DFT results

orthorhombic strontium tin selenide (SrSn2Se4) (space group Pnma) by r²SCAN+rVV10 -> conventional cell volume (Z = 4) 915.0 Å³
tetragonal SnO2 (stannic oxide) (space group P42/nmc) by DFT (PBEsol) -> unit cell volume 68.44 Å³, number of formula units Z 2, volume per atom 11.41 Å³
Zr2V2Ge3 (space group C2/m) by r2SCAN meta-GGA -> conventional cell volume 238.2 Å³, number of formula units Z 2
monoclinic calcium aluminum iridium oxide (CaAlIrO5) (space group C2/c) by r2SCAN meta-GGA -> unit-cell volume 384.6 Å³, number of formula units Z 4
triclinic ordered TeIBr (space group P1) by r²SCAN+rVV10 -> unit cell volume 222.8 Å³, number of atoms in the cell 6
tetragonal europium copper oxide (EuCu2O4) (space group I41/a) by r2SCAN meta-GGA -> cell volume (Z = 4) 316.7 Å³, volume per atom 11.31 Å³
Ta3Bi5 (space group P6/mmm) by r²SCAN+rVV10 -> volume of the unit cell (16 atoms) 443.7 Å³
Hf2S (space group P-3m1) by DFT-LDA -> unit-cell volume 55.12 Å³, number of atoms in the cell 3, volume per atom 18.37 Å³
tetragonal Ca2SnPBr3 (space group P4/mmm) by DFT (PBEsol) -> volume of the conventional unit cell 199.4 Å³, number of atoms in the cell 7
W2MoGeSi5 (space group Cm) by PET-OMAD-S (machine-learned potential) -> volume of the unit cell (18 atoms) 244.8 Å³
hexagonal AlTe (aluminum monotelluride) (space group P63/mmc) by r²SCAN+rVV10 -> volume of the unit cell 251.4 Å³, number of atoms in the cell 8, volume per atom 31.42 Å³
Sr2As2O3Se2 (space group C2/c) by r2SCAN meta-GGA -> volume of the unit cell 772.9 Å³, number of formula units Z 4, volume per atom 21.47 Å³
monoclinic ordered Ga0.5Al0.5As (space group Cm) by HISS -> volume of the unit cell (16 atoms) 360.9 Å³
fluorite-type platinum dialuminide by PW91 -> volume of the conventional unit cell (12 atoms) 210.7 Å³
orthorhombic Na4AuTl intermetallic (space group Fmmm) by r2SCAN meta-GGA -> unit cell volume (48 atoms) 1261 Å³
NaRhS2 (space group P-3m1) by r2SCAN meta-GGA -> volume of the conventional unit cell (Z = 1) 71.12 Å³
trigonal Ba2TeCl2 (space group P-3m1) by DFT (PBEsol) -> conventional cell volume 177.8 Å³, number of atoms in the cell 5, volume per atom 35.56 Å³
rhombohedral BaRhCu2 intermetallic (space group R3m) by DFT-LDA -> volume of the unit cell (hexagonal axes) 247.6 Å³, number of atoms in the cell 12
monoclinic indium zirconium iodide (In2ZrI6) (space group P21/c) by r²SCAN+rVV10 -> conventional cell volume (18 atoms) 701.5 Å³
tetragonal Ti2TaMo3 intermetallic (space group P4mm) by r2SCAN meta-GGA -> cell volume V (Z = 1) 97.17 Å³, volume per atom 16.19 Å³
hexagonal lithium europium antimonide (LiEuSb) (space group P63/mmc) by r2SCAN meta-GGA -> unit cell volume 158.6 Å³, number of formula units Z 2
Zr2MoO4(PO4)2 (space group C2/c) by r²SCAN+U -> unit cell volume (68 atoms) 1132 Å³
BaZnO2 (space group P4/nmm) by rigid-ion Morse (force field) -> unit cell volume 118.5 Å³, number of atoms in the cell 8
RhGe (space group Pnma) by DFT-LDA -> unit cell volume (8 atoms) 116.3 Å³